Calculated properties

melilite-type Sr2ZnGe2OS6 was studied in r2SCAN meta-GGA (remark: signs depend on the cell's orientation), where its piezoelectric constant d14 equals -7.6 pC/N and its piezoelectric constant d36 equals -4.2 pC/N.
Ca2W3O8 [No. 8] was studied in r²SCAN+U (remark: signs depend on the cell's orientation), where its piezoelectric constant d11 equals -2.4 pC/N, its piezoelectric constant d12 equals 0.0 pC/N, its piezoelectric constant d13 equals 2.7 pC/N, its piezoelectric constant d15 equals 5.3 pC/N, its piezoelectric constant d24 equals -0.4 pC/N and its piezoelectric constant d26 equals -3.0 pC/N.
Na5Y4Si4O16F [No. 82] was studied in r2SCAN meta-GGA (remark: signs depend on the cell's orientation), where its piezoelectric constant d14 equals -1.2 pC/N, its piezoelectric constant d15 equals -0.3 pC/N, its piezoelectric constant d31 equals -2.9 pC/N and its piezoelectric constant d36 equals -3.4 pC/N.
MgBeSi2P4 [No. 82] was studied in r2SCAN meta-GGA (remark: signs depend on the cell's orientation), where its piezoelectric constant d14 equals -0.2 pC/N, its piezoelectric constant d15 equals 0.9 pC/N, its piezoelectric constant d31 equals 0.2 pC/N and its piezoelectric constant d36 equals -0.3 pC/N.
SrLaPSe [No. 160] was studied in r²SCAN+rVV10 and r²SCAN (remark: signs depend on the cell's orientation), where its piezoelectric constant d15 equals -4.3 pC/N, its piezoelectric constant d22 equals 0.9 pC/N, its piezoelectric constant d31 equals -0.5 pC/N and its piezoelectric constant d33 equals 0.8 pC/N.